Simulation summary

r2SCAN gives FeB-type YPt (100) (top layer Y, then Pt) an outer atoms move out from slab middle (Y) of -0.19 Å.
r2SCAN with HSE06 band edges gives F on O's site in SrAl2O4 (space group P63) (site 6c at 0.09 0.37 0.51, in the growth that favours it most) a formation energy with Fermi level at valence band top (charge +1) of -2.96 eV and a formation energy with Fermi level at valence band top (charge -1) of 6.95 eV.
HSE06 gives L10 NiPt a computed band gap of 0.00 eV. As measured, Pt0.5Ni0.5 (alloy, disordered fcc, Fm-3m) has a band gap of 0 eV (a metal, no gap).
r2SCAN predicts that orthorhombic Ca2ScIn3 (space group Cmmm, no. 65) has a states at the Fermi level of 0.46 per eV per atom.
r2SCAN+rVV10 gives tetragonal Al2SiSe (space group I-42d, no. 122) a volume of 23.3 Å³ per atom.
GW (G₀W₀@HSE06) gives rhombohedral CdH12TeO9 (space group R3, no. 146) a computed band gap of 7.06 eV.
r2SCAN+rVV10 gives trigonal KLiZrCl6 (space group P-31c, no. 163) a computed least direct gap of 4.23 eV.
PBE0 gives monoclinic BClBrI (space group P21/m, no. 11) ((010) biaxial strain, ε = -1%) a computed smallest direct gap of 5.397 eV.
r2SCAN predicts that Zn3HgS3Te (space group Pmm2) (on the lattice of Cd3HgS3Te) (remark: doubtful: the gap is so narrow that the bands may be crossed or inverted) has a computed band gap of 0.14 eV.
r2SCAN with HSE06 band edges gives interstitial H in RbZnBe3F9 (space group P-6c2) (remark: further charges may be stable) a transition level above valence band (+1/-1) of 5.91 eV and a transition level below conduction band (+1/-1) of 2.89 eV.
r2SCAN predicts that tetragonal Hf3Ge2 (101) (space group P4/mbm, no. 127) (8.1 Å thick film) has a mean distance to the nearest neighbour of 2.687 Å, a distance between the film's outermost nuclei of 7.486 Å and a shortest distance between two atoms of 2.552 Å.
r2SCAN with HSE06's shift predicts that a-Se0.34Si0.28Ge0.2Sb0.18 (remark: a learned potential made the glass; this method failed a lab check: Tauc gap, between like materials) has a computed Tauc gap of 0.778 eV.